Computed values

Ag2NiGeS4 (I-4) by r2SCAN+rVV10 (remark: another spin order may be lower) => magnetic moment 2.0 μB per formula unit
LiMnS₂ (I4₁/amd) by r2SCAN => magnetic moment 4.0 μB per formula unit
Li2TiN2 (P-3m1) by r2SCAN => magnetic moment 0.00 μB per formula unit
Sr₄MnTi₃O₁₂ (Im3̄m) by r2SCAN+U => magnetic moment 0.00 μB per formula unit
YV₈Sb₅ (Pmmn) by PBE => magnetic moment 0.00 μB per formula unit
SnGeTe2 (R3m) by r2SCAN => magnetic moment 0.00 μB per formula unit
Li3Mg5GeSb3 (R3m) by r2SCAN => magnetic moment 0.00 μB per formula unit
Ce₃Pt₂ (R3̄) by r2SCAN => magnetic moment 3.76 μB per formula unit
Zn₁₆Ge₁₅SiAs₈P₂₄ (P1) by r2SCANh => magnetic moment 0.00 μB per formula unit
TaTe₅ (Cmcm) by optB86b-vdW => magnetic moment 0.00 μB per formula unit
MnPt4Ni3 (P4mm) by LDA (remark: another spin order may be lower) => magnetic moment 5.33 μB per formula unit
NdSF (P4/nmm) by r2SCAN (remark: other calculations of this phase find no net moment) => magnetic moment 3.00 μB per formula unit
NaSr₆Ni₄O₁₅ (R32) by r2SCAN => magnetic moment 1.00 μB per formula unit
Cu4O3 (I41/amd) by r2SCAN+U => magnetic moment 0.00 μB per formula unit
CsLiTeO4 (I-4) by HSE06 => magnetic moment 0.00 μB per formula unit
CdZnTe₂ (P4̄m2) by r2SCAN+rVV10 => magnetic moment 0.00 μB per formula unit
MnFe₂Co₄Pt₂ (P3m1) by HISS (remark: doubtful: the cells may be in different spin or electronic states, so their differences needn't come from the stated change; another spin order may be lower) => magnetic moment 18.37 μB per formula unit
CaFeCuAs₂ (P3m1) by r2SCAN => magnetic moment 0.00 μB per formula unit
HfCuIn (Cmcm) by r2SCAN => magnetic moment 0.00 μB per formula unit
LaBi₃O₆ (Ia3̄) by PBEsol => magnetic moment 0.00 μB per formula unit
Nb2VSnO8 (Imm2) by HSEsol (remark: another spin order may be lower) => magnetic moment 2.92 μB per formula unit
BaFe₂Se₄ (I4/m) by LDA (remark: not the ground state) => magnetic moment 0.00 μB per formula unit
NaSbS2 (Cc) by r2SCAN+rVV10 => magnetic moment 0.00 μB per formula unit
Hf₅MoN₆ (C2/m) by r2SCAN => magnetic moment 0.00 μB per formula unit